DFT results

RhCu2Al6 (P2/m) by DFT-PBEsol -> cell volume 145.4 Å³, number of formula units Z 1
SrGaGeH (P3m1) by DFT-r2SCAN -> cell volume V 76.76 Å³, number of formula units Z 1, volume per atom 19.19 Å³
tetragonal Cs$_2$TaOCl$_5$ (#107) by DFT-PBEsol -> unit-cell volume 525.3 Å³, number of formula units Z 2
tetragonal Ti$_2$NiCd$_5$ (#139) by r2SCAN+rVV10 -> unit-cell volume 282.7 Å³, number of formula units Z 2
monoclinic In$_3$NpCl$_7$ (#8) by r2SCAN+U -> volume of the conventional unit cell 688.8 Å³, number of formula units Z 2, volume per atom 31.31 Å³
Sn4SSe3 (Cmmm) by DFT-r2SCAN -> cell volume V 424.7 Å³, number of formula units Z 2, volume per atom 26.54 Å³
monoclinic BiSn$_3$Te$_6$ (#11) by r2SCAN+rVV10 -> unit cell volume 682.6 Å³, number of formula units Z 2
tetragonal WSi$_2$C$_3$ (#119) by PET-OMat-S (machine-learned potential) -> unit cell volume (Z = 2) 136.4 Å³, volume per atom 11.37 Å³
cubic Ag (#229) by DFT-PBEsol -> unit-cell volume 33.51 Å³, number of atoms in the cell 2
hexagonal CaTiB$_4$ (#191) by SevenNet-0 (machine-learned potential) -> cell volume 61.45 Å³, number of atoms in the cell 6
chalcopyrite AgAlSe$_2$ by DFT-r2SCAN -> unit cell volume (Z = 4) 393.8 Å³
tetragonal NpIr$_2$Ge$_2$ (#129) by DFT-r2SCAN -> cell volume 180.8 Å³, number of atoms in the cell 10